First-principles data

Calculations on orthorhombic C4H8ClLiO2 (space group No. 19) with r2SCAN+rVV10 yield a S_vib(50 K) of 22 J/(mol K), a S_vib(100 K) of 61 J/(mol K), a S_vib(200 K) of 122 J/(mol K), a S_vib(298 K) of 174 J/(mol K), a S_vib(600 K) of 309 J/(mol K) and a S_vib(1000 K) of 448 J/(mol K). Calculations on LaCrS3 (space group Pnma) with DFT-r2SCAN yield a S_vib(50 K) of 9.5 J/(mol K), a S_vib(100 K) of 38.0 J/(mol K), a S_vib(200 K) of 96.0 J/(mol K), a S_vib(298 K) of 139.0 J/(mol K), a S_vib(600 K) of 221.5 J/(mol K) and a S_vib(1000 K) of 284.5 J/(mol K). With DFT-r2SCAN, we obtain for A15 Mo3Ge (space group No. 223) a S_vib(50 K) of 5.2 J/(mol K), a S_vib(100 K) of 28.8 J/(mol K), a S_vib(200 K) of 78.0 J/(mol K), a S_vib(298 K) of 113.2 J/(mol K), a S_vib(600 K) of 180.4 J/(mol K) and a S_vib(1000 K) of 230.4 J/(mol K). With r2SCAN+rVV10, we obtain for cubic La3In5S12 (space group No. 230) a S_vib(50 K) of 80 J/(mol K), a S_vib(100 K) of 230 J/(mol K), a S_vib(200 K) of 482 J/(mol K), a S_vib(298 K) of 660 J/(mol K), a S_vib(600 K) of 992 J/(mol K) and a S_vib(1000 K) of 1244 J/(mol K).